Simulation summary

YTiNbO6 (P21/c); DFT (r2SCAN); E above hull: 7 meV/atom; E_coh per atom: 7.00 eV atom⁻¹; crystallographic density D_x: 5.12 g/cm³
orthorhombic Rh₅Sb₃ (Cmmm); N12; volume per atom: 16.0 Å³/atom
monoclinic GaCr₅S₈ (Cm); r2SCAN shifted to the HSE06 gap; refractive index at 589 nm for light polarized at 6° to a: 3.36; n(589 nm) nearly ⊥ ab: 3.48; refractive index along the b axis at 589 nm: 3.63
monoclinic C₁₂H₁₃ClO (Cc); r2SCAN+rVV10; hole mass 10° off the ab-plane normal: 4.2 m_e; effective hole mass along a direction 10° from the a axis: 7.0 m_e; b-axis hole effective mass: 42 m_e
rhombohedral Sr₃ScIrO₆ (R3̄c); hybrid DFT (HSE06); calculated energy band gap: 3.92 eV
HfZrSnC (P-6m2); DFT (r2SCAN); bulk modulus B_0: 142 GPa
tetragonal ZnGa₂GeN₄ (I4̄2m), (101) slab, terminated by a half-occupied layer of Zn, with N beneath; DFT (r2SCAN); γ_avg: 2.48 J/m²; filled surface-state position with respect to the VB maximum: 0.94 eV; energy separation of unfilled surface states below the conduction-band bottom: 0.24 eV; mean surface stress (f_xx + f_yy)/2 (tension positive): -0.8 N/m
scheelite-type KTcO₄ (I4₁/a), H in an interstitial position (Hᵢ); r2SCAN with HSE06 band edges; donor level (1+/0) above E_v: 3.25 eV; donor level (1+/0) below E_c: 1.52 eV
AcAg3Sc4O12 (Im-3); DFT (r2SCAN); volume per atom: 12.2 Å³/atom
tetragonal Hf₂PdAg (P4/mmm), at the lattice parameters of Lu₂PdAg; LDA+U (remark: doubtful); mean Fermi speed: 3.181 10⁵ m/s
cubic SrMgNiH₄ (P2₁3), conduction electrons; HSE06+SOC; S (900 K, doping 1e+18 cm⁻³): -797 μV K⁻¹; S (900 K, doping 1e+19 cm⁻³): -599 μV K⁻¹; S (900 K, doping 1e+20 cm⁻³): -401 μV K⁻¹; S (900 K, doping 1e+21 cm⁻³): -202 μV K⁻¹
Y2ScAlO6 (P21/c), holes; HSE06+SOC; peak relaxation-time-normalized power factor at 300 K: 9.6 ×10¹⁰ W/(m K² s); peak relaxation-time-normalized power factor at 600 K: 22 ×10¹⁰ W/(m K² s); peak relaxation-time-normalized power factor at 900 K: 28 ×10¹⁰ W/(m K² s)
rhombohedral La₄Ni₂InB₆ (R3̄m); DFT (r2SCAN); 5d-projected local density of states at the Fermi level per eV per lanthanum atom: 0.47; 4f-projected local density of states at the Fermi level per eV per lanthanum atom: 0.090; 3d-projected local density of states at the Fermi level per eV per nickel atom: 0.22; 5s-projected local density of states at the Fermi level per eV per indium atom: 0.075; 5p-projected local density of states at the Fermi level per eV per indium atom: 0.40; 2p-projected local density of states at the Fermi level per eV per boron atom: 0.098
rhombohedral Ca₃GeN₃ (R3̄), 600 K; DFT (r2SCAN); cubic-to-harmonic force ratio in percent at classical thermal displacements: 23; percent 4-phonon contribution to τ⁻¹ of heat-carrying phonons: 8; percentage contribution of tunneling to thermal conductivity: 15
Ca6PtSb2 (P-62m); r2SCAN+rVV10; Fermi-level density of states g(E_F) in the presence of SOC: 0.47 per eV per atom
monoclinic Ga₃AlN₄ (Pm); DFT (r2SCAN); elastic constant C44: 119 GPa; elastic constant C55: 102 GPa; elastic constant C66: 102 GPa; elastic constant C15: 0.0 GPa; elastic constant C25: 0.8 GPa; elastic constant C35: -1.3 GPa
MgBeSnPbAs4 (P1); hybrid DFT (HSE06); calculated energy band gap: 0.57 eV
trigonal CsNiRhBr₆ (P312); r2SCAN+U+rVV10 shifted to the HSE06 gap; optical absorption edge at 1 μm⁻¹ (direct transitions only): 3.13 eV; calculated onset energy in excess of the band gap E_g: 0.05 eV; optical absorption edge at 10 μm⁻¹ (direct transitions only): 3.18 eV; α at 589 nm (direct transitions only): 0.00 per μm; ideal solar cell efficiency for a 0.5 μm thick absorber with direct absorption only: 3.2 %
Fr4ClBr3 (Pm-3m); PET-MAD-S 1.6 (machine-learned potential); min. optical phonon freq. at Γ (imag. as negative): -26.06 cm⁻¹
monoclinic Sr₂WO₅ (C2/c); DFT-PBEsol; formation enthalpy: -2.75 eV atom⁻¹
triclinic Cu₂HgBrCl₂I (P1); hybrid DFT (HSE06); highest Gamma-point phonon wavenumber of the calculated cell: 214.6 cm⁻¹; alloy formation enthalpy from the P1 parent compounds Cu₂HgBr₃I and Cu₂HgCl₃I: 0.604 meV/atom
orthorhombic Cu₂NiO₃ (Pmmn); r2SCAN+U and HSE06; frequency ω of the strongest infrared-active mode: 459 cm⁻¹; intensity of the strongest IR band: 1185 km/mol; ΣI_IR: 2928 km/mol; highest polar longitudinal optical phonon frequency: 623 cm⁻¹
HfNbN2 (Pbcm); DFT (r2SCAN); Hf 5d orbital occupancy per atom: 2.4; E_F-referenced center of mass of the occupied Hf 5d partial DOS: -4.38 eV; Nb 4d orbital occupancy per atom: 3.5; E_F-referenced center of mass of the occupied Nb 4d partial DOS: -3.84 eV; N 2p orbital occupancy per atom: 4.1; E_F-referenced center of mass of the occupied N 2p partial DOS: -5.46 eV
hexagonal ScInO₃ (P6₃/mmc); DFT-PBEsol; static ε_r: 16.2
monoclinic Rb₂MgHg₂Se₄ (C2/m); r2SCAN+rVV10; rubidium electric field gradient (V_zz): 1.80 ×10²¹ V/m²; asymmetry parameter of the electric field gradient at Rb: 0.68; modulus of the rubidium nuclear quadrupole coupling e²Qq/h: 5.81 MHz; highest nuclear quadrupole resonance frequency of rubidium: 3.12 MHz; magnesium electric field gradient (V_zz): 3.02 ×10²¹ V/m²; asymmetry parameter of the electric field gradient at Mg: 0.15
KNa2O(OH) (I4mm), C on O's site, site 2a at 0 0 0.36, in the growth that favours it most; r2SCAN with HSE06 band edges; defect formation energy of the +2 charge state for E_F at the valence band edge: 0.33 eV; defect formation energy of the +1 charge state for E_F at the valence band edge: 1.49 eV; defect formation energy of the 0 charge state for E_F at the valence band edge: 4.73 eV; defect formation energy of the -1 charge state for E_F at the valence band edge: 7.41 eV; defect formation energy of the -2 charge state for E_F at the valence band edge: 11.35 eV
LiNpCl5 (C2/c); r2SCAN+U; magnitude of the Np spin magnetic moment with spin-orbit coupling: 2.72 Bohr magnetons; total spin magnetization with SOC: 2.88 μB per formula unit
orthorhombic K₂TiO₂Se (Cmcm); hybrid DFT (HSE06); calculated direct gap E_g^dir: 3.29 eV
tetragonal Si₂H₆Se (P4₃2₁2); r2SCAN+rVV10; calculated energy band gap: 4.20 eV
rhombohedral In₂O₃ (R3m); DFT (r2SCAN); calculated direct gap E_g^dir: 1.52 eV; vs experiment: In2O3 (bixbyite, Ia-3): band gap 2.9 eV
orthorhombic Ag₃SBr (Cmcm); r2SCAN+SOC; valence-band spin splitting: 0.00 meV; valence-band spin-splitting strength α_v: 0.00 eV Å; conduction-band spin splitting: 0.00 meV; coefficient α of the linear-in-k spin splitting in the conduction band: 0.00 eV Å
monoclinic Ba₇Al₃N₂ (P2/m); DFT (r2SCAN); formation enthalpy: -0.33 eV atom⁻¹